First-principles data

Q: What does r²SCAN+U give for FeNbO4 [I4_1md]?
A: The cell volume (Z = 4) is 267.8 Å³ and the volume per atom is 11.16 Å³.

Q: What does PET-MAD-S 1.6 (machine-learned potential) give for W2NbSb [P4_2/mmc]?
A: The cell volume V (Z = 2) is 136.7 Å³.

Q: What does EAM (force field) give for CoNi4Al5 [P4/mmm]?
A: The volume of the conventional unit cell is 114.3 Å³ and the number of atoms in the cell is 10.

Q: What does r²SCAN+rVV10 give for C20H15N2OP [P-1]?
A: The volume of the unit cell is 799.5 Å³ and the number of formula units Z is 2.

Task: estimate the r²SCAN result for Ta7Sb2Se [Pmm2].
Answer: unit cell volume 388.6 Å³ and number of formula units Z 2

Q: What does PET-OMat-S (machine-learned potential) give for SnGe2Si3N8 [Pm]?
A: The unit cell volume is 170.3 Å³ and the number of formula units Z is 1.

Q: What does GGA-PBE give for Ti2N2O [Cmc21]?
A: The unit-cell volume (Z = 4) is 333.9 Å³.

Q: What does r²SCAN give for GeC [R3m]?
A: The unit cell volume (hexagonal axes) is 572.7 Å³ and the number of atoms in the cell is 48.

Q: What does PET-OMat-S (machine-learned potential) give for Cd2Hg2Se3Te [R3m]?
A: The cell volume (hexagonal axes) is 764.2 Å³ and the number of formula units Z is 3.

Q: What does rVV10 give for WO2 [P6_3/mmc]?
A: The unit cell volume (Z = 2) is 70.52 Å³ and the volume per atom is 11.75 Å³.

Q: What does r²SCAN give for Au4ZrS4 [I-42m]?
A: The conventional cell volume is 407.3 Å³ and the number of formula units Z is 2.

Task: estimate the GGA-PBE result for Si3C [P2_1/m].
Answer: unit cell volume 124.6 Å³ and number of atoms in the cell 8